{"formula": "Al₂AuPdSr", "sg": "#129", "xc": "r²SCAN", "closest Pd–Al contact distance [Å]": 2.51, "closest Au–Al contact distance [Å]": 2.61, "closest Sr–Pd contact distance [Å]": 3.35}
{"formula": "Cu₃TeO₃Cl₃", "sg": "#2", "xc": "r²SCAN+U", "closest O–Te contact distance [Å]": 1.89, "closest Cu–O contact distance [Å]": 1.93, "closest Cu–Cl contact distance [Å]": 2.28}
{"formula": "C5H9N2O8Yb", "sg": "C2221", "xc": "r²SCAN+rVV10", "closest N–H contact distance [Å]": 1.02, "closest H–C contact distance [Å]": 1.09, "closest C–O contact distance [Å]": 1.25, "closest Yb–O contact distance [Å]": 2.25}
{"formula": "CaGa₃B₄O₁₂", "sg": "#155", "xc": "r²SCAN", "closest B–O contact distance [Å]": 1.36, "closest Ga–O contact distance [Å]": 1.91, "closest Ca–O contact distance [Å]": 2.39}
{"formula": "Al₃PdMg₃Si₂", "sg": "#189", "xc": "r²SCAN", "closest Al–Si contact distance [Å]": 2.56, "closest Pd–Al contact distance [Å]": 2.60, "closest Mg–Pd contact distance [Å]": 2.72}
{"formula": "InPtPdGd", "sg": "#186", "xc": "r²SCAN", "closest Pt–In contact distance [Å]": 2.75, "closest Pd–In contact distance [Å]": 2.76, "closest Gd–Pt contact distance [Å]": 3.02}
{"formula": "TiFe2Ir", "sg": "F-43m", "xc": "r²SCAN", "Fe–Fe nearest-neighbor distance [Å]": 2.59, "closest Ti–Fe contact distance [Å]": 2.59, "closest Ti–Ir contact distance [Å]": 2.59}
{"formula": "Sn₂Sb₂Te₄S", "sg": "#164", "xc": "r²SCAN+rVV10", "closest Sn–S contact distance [Å]": 2.93, "closest Sb–Te contact distance [Å]": 2.99, "closest Sn–Te contact distance [Å]": 3.12}